| Crystal | Space group | Theory | Result |
|---|---|---|---|
| HfTiPtS6 | P3m1 | rVV10 | shear modulus (VRH average) 27.76 GPa; Young's modulus E in the Hill approximation 68.82 GPa; C11 147.3 GPa; C12 37.11 GPa; C13 16.52 GPa |
| Cu2GeSSe2 | Cmc21 | PET-MAD-S 1.6 (machine-learned potential) | shear modulus (VRH average) 27.48 GPa; Young's modulus E in the Hill approximation 72.44 GPa; Poisson's ratio (Hill) 0.318; longitudinal wave speed cL in a polycrystal 4.416 km/s; transverse sound velocity vt of the polycrystalline aggregate 2.282 km/s; elastic Debye temperature θD 278.2 K |
| YAgTeSe | P2/m | PET-MAD-S 1.6 (machine-learned potential) | shear modulus (VRH average) 16.86 GPa; Young's modulus E in the Hill approximation 45.20 GPa; Poisson's ratio (Hill) 0.341; longitudinal wave speed cL in a polycrystal 3.349 km/s; transverse sound velocity vt of the polycrystalline aggregate 1.647 km/s; elastic Debye temperature θD 183.7 K |
| NbMo3CN | Imm2 | SevenNet-0 (machine-learned potential) | shear modulus (VRH average) 100.2 GPa; Young's modulus E in the Hill approximation 265.7 GPa; Poisson's ratio (Hill) 0.325; longitudinal wave speed cL in a polycrystal 6.656 km/s; transverse sound velocity vt of the polycrystalline aggregate 3.388 km/s; elastic Debye temperature θD 482.1 K |
| ZnSiO3 | Amm2 | SOGGA | shear modulus (VRH average) 42.91 GPa; Young's modulus E in the Hill approximation 113.9 GPa; Poisson's ratio (Hill) 0.327; longitudinal wave speed cL in a polycrystal 6.798 km/s; transverse sound velocity vt of the polycrystalline aggregate 3.448 km/s |